Calculated properties

According to r2SCAN+rVV10, K2NiF6 in Fm-3m has a total magnetic moment of 0.00 μB per formula unit.

According to r2SCAN+rVV10, MnCoPtNi in P4mm (remark: another spin order may be lower) has a total spin moment per formula unit of 6.86 μB.

At the rev-vdW-DF2 level, BiTa2 in P4/nmm, tetragonal shows a magnetic moment of 0.00 μB per formula unit.

At the DFT (r2SCAN) level, Pt2ZnO6 in P4_2/mnm, tetragonal shows a net magnetic moment of 0.00 μB per formula unit.

According to DFT (r2SCAN), AlCuSi2As4 in I-42m, tetragonal has a net magnetic moment of 0.00 μB/formula unit.

At the hybrid DFT (HSE06) level, InRh2Pu2 in P4/mbm, tetragonal shows a magnetic moment of 10.16 μB per formula unit.

At the r2SCAN+U+rVV10 level, VSbO5 in P2_1, monoclinic shows a magnetic moment per formula unit of 0.00 μB.

According to DFT (r2SCAN), GaCo3Fe2 in Cmmm, orthorhombic (remark: another spin order may be lower) has a net magnetic moment of 10.00 μB/formula unit.

According to PBE0, Sc2MoO6 in P321 has a total spin moment of 0.00 μB per formula unit.

At the DFT (r2SCAN) level, Ni5Fe7 in Pmm2, orthorhombic (remark: another spin order may be lower) shows a total spin moment per formula unit of 22.83 μB.

At the r2SCAN+rVV10 level, Mg5InAl9Te20 in P1 shows a net magnetic moment of 0.00 μB per formula unit.

According to r2SCAN+rVV10, Sr3I2Cl4 in P-3m1, trigonal has a total magnetic moment per formula unit of 0.00 μB.

At the DFT (r2SCAN) level, Sr2Ca3O9 in C2/m, monoclinic shows a magnetic moment per formula unit of 0.00 μB.

At the DFT (r2SCAN) level, TaYbBa2O6 in Fm-3m, cubic (remark: the magnetic order is undecided) shows a magnetic moment per formula unit of 1.0 μB.

At the DFT (PBE) level, MnTiCa2O6 in P4/mmm, tetragonal (remark: not the ground state) shows a magnetic moment of 3.00 μB/formula unit.

According to r2SCAN+rVV10, Rb2CsBN2 in P6_3/mmc, hexagonal has a total spin moment of 0.00 μB/formula unit.

According to hybrid DFT (HSE06), Mg3(AsO4)2 in Cmce has a net moment per formula unit of 0.00 μB.

At the DFT (r2SCAN) level, calcium thiocyanate in Pnnm, orthorhombic shows a net magnetisation per formula unit of 0.00 μ_B.

At the rev-vdW-DF2 level, MgBi2Te4 in R-3m, rhombohedral shows a magnetic moment of 0.00 μB/formula unit.

At the DFT (r2SCAN) level, Pt4NiCo in P4/mmm, tetragonal shows a magnetic moment of 4.54 μB per formula unit.

At the DFT (r2SCAN) level, Ni3Np2Si5 in Ibam, orthorhombic shows a total magnetic moment of 0.00 μB/formula unit.

According to DFT (r2SCAN), Ni4ErY3Sb4 in P-43m, cubic (remark: another spin order may be lower) has a magnetic moment of 2.99 μB per formula unit.

At the DFT (r2SCAN) level, Rb2SeCl6 in Fm-3m, cubic shows a magnetic moment per formula unit of 0.00 μB.

According to hybrid DFT (HSE06), TlOsI6 in R-3m, rhombohedral has a net magnetic moment of 0.00 μB per formula unit.

According to hybrid DFT (HSE06), NiCoW2 in I4/mmm, tetragonal (remark: another spin order may be lower) has a magnetic moment per formula unit of 1.11 μB.

At the DFT (r2SCAN) level, In2CdBiO6 in R3, rhombohedral (remark: the magnetic order is undecided) shows a total spin moment per formula unit of 0.67 μB.

According to DFT (r2SCAN), AuRb2Cl in P4/mmm, tetragonal has a net magnetic moment of 0.00 μB per formula unit.

According to DFT (r2SCAN), PbLuO2 in R-3m has a net magnetisation per formula unit of 0.00 μ_B.

At the DFT (r2SCAN) level, ZrNbC2 in I41/amd shows a net moment of 0.00 μB/formula unit.

According to DFT (r2SCAN), PdCo2Pt in P4mm, tetragonal (remark: doubtful: it relaxed to a cell whose proportions differ from the given one's by over 8%; another spin order may be lower) has a magnetic moment of 4.64 μB per formula unit.

At the OFR2 level, RuCaSrBaO6 in F-43m, cubic (remark: not the ground state) shows a magnetic moment of 2.00 μB/formula unit.

At the r2SCAN+rVV10 level, stibioclaudetite (SbAsO3) shows a net magnetic moment of 0.00 μB/formula unit.